- sodium palladium silicide (NaPd3Si2) in Imm2, #44, n-type carriers: HSE06 + spin-orbit coupling maximum power factor divided by relaxation time at room temperature 1.4 ×10¹⁰ W/(m K² s), maximum power factor divided by relaxation time at 600 K 3.9 ×10¹⁰ W/(m K² s), maximum power factor divided by relaxation time at 900 K 5.6 ×10¹⁰ W/(m K² s)
- Te2Se in R3m, #160, n-type carriers: r2SCAN + spin-orbit coupling (remark: The undoped crystal's own electrons and holes change the coefficient by 10 μV/K or more up to 10¹⁹ per cm³ at 600 K and up to 10²⁰ at 900 K, and the second set's often at heavier doping and lower temperature too. Those values hang on the gap, and on giving electrons and holes the same relaxation time. r2SCAN usually makes a gap too narrow. HSE06 gives these bands a gap of 0.41 eV) maximum power factor divided by relaxation time at room temperature 12 ×10¹⁰ W/(m K² s), maximum power factor divided by relaxation time at 600 K 31 ×10¹⁰ W/(m K² s), maximum power factor divided by relaxation time at 900 K 48 ×10¹⁰ W/(m K² s)
- tetragonal scheelite BiVO4 in I41/a, electrons: r2SCAN + spin-orbit coupling maximum power factor divided by relaxation time at room temperature 21 ×10¹⁰ W/(m K² s), maximum power factor divided by relaxation time at 600 K 34 ×10¹⁰ W/(m K² s), maximum power factor divided by relaxation time at 900 K 40 ×10¹⁰ W/(m K² s)
- half-Heusler TaRuSb, n-type carriers: r2SCAN + spin-orbit coupling (remark: The undoped crystal's own electrons and holes change the coefficient by 10 μV/K or more up to 10¹⁸ per cm³ at 900 K, and the second set's often at heavier doping and lower temperature too. Those values hang on the gap, and on giving electrons and holes the same relaxation time. HSE06 gives these bands a gap of 1.27 eV) maximum PF/τ at room temperature with a Seebeck coefficient of at least 100 μV/K in magnitude 7.2 ×10¹⁰ W/(m K² s), maximum PF/τ at 600 K with a Seebeck coefficient of at least 100 μV/K in magnitude 21 ×10¹⁰ W/(m K² s)
- N-melilite (Y2Si3O3N4), holes: HSE06 + spin-orbit coupling maximum power factor divided by relaxation time at room temperature 5.7 ×10¹⁰ W/(m K² s), maximum power factor divided by relaxation time at 600 K 14 ×10¹⁰ W/(m K² s), maximum power factor divided by relaxation time at 900 K 20 ×10¹⁰ W/(m K² s)
- AgAlSiSe4 in I-4, #82, n-type carriers: HSE06 + spin-orbit coupling maximum power factor divided by relaxation time at room temperature 7.7 ×10¹⁰ W/(m K² s), maximum power factor divided by relaxation time at 600 K 26 ×10¹⁰ W/(m K² s), maximum power factor divided by relaxation time at 900 K 46 ×10¹⁰ W/(m K² s)
- strontium tin sulfide (SrSnS2) in Cm, #8, n-type carriers: HSE06 + spin-orbit coupling maximum power factor divided by relaxation time at room temperature 5.3 ×10¹⁰ W/(m K² s), maximum power factor divided by relaxation time at 600 K 14 ×10¹⁰ W/(m K² s), maximum power factor divided by relaxation time at 900 K 27 ×10¹⁰ W/(m K² s)
- CsHS2O7 in P-1, #2, holes: HSE06 + spin-orbit coupling (remark: The holes are so heavy that they may hop rather than move in bands, which the calculation assumes) maximum power factor divided by relaxation time at room temperature 4.5 ×10¹⁰ W/(m K² s), maximum power factor divided by relaxation time at 600 K 4.0 ×10¹⁰ W/(m K² s), maximum power factor divided by relaxation time at 900 K 3.1 ×10¹⁰ W/(m K² s)
- lithium lanthanum vanadium oxide (LiLa2VO6) in P-1, #2, holes: HSE06 + spin-orbit coupling maximum power factor divided by relaxation time at room temperature 21 ×10¹⁰ W/(m K² s), maximum power factor divided by relaxation time at 600 K 33 ×10¹⁰ W/(m K² s), maximum power factor divided by relaxation time at 900 K 35 ×10¹⁰ W/(m K² s)
- lanthanum uranium oxide (La6UO12) in R-3, #148, n-type carriers: HSE06 + spin-orbit coupling (remark: The electrons are so heavy that they may hop rather than move in bands, which the calculation assumes) maximum power factor divided by relaxation time at room temperature 0.37 ×10¹⁰ W/(m K² s), maximum power factor divided by relaxation time at 600 K 0.19 ×10¹⁰ W/(m K² s), maximum power factor divided by relaxation time at 900 K 0.13 ×10¹⁰ W/(m K² s)
- zinc zirconate in R-3c, #167, n-type carriers: HSE06 + spin-orbit coupling maximum power factor divided by relaxation time at room temperature 3.5 ×10¹⁰ W/(m K² s), maximum power factor divided by relaxation time at 600 K 15 ×10¹⁰ W/(m K² s), maximum power factor divided by relaxation time at 900 K 32 ×10¹⁰ W/(m K² s)
- CuInTe2 in I-42d, electrons: HSE06 + spin-orbit coupling maximum PF/τ at room temperature with a Seebeck coefficient of at least 100 μV/K in magnitude 1.1 ×10¹⁰ W/(m K² s), maximum PF/τ at 600 K with a Seebeck coefficient of at least 100 μV/K in magnitude 21 ×10¹⁰ W/(m K² s)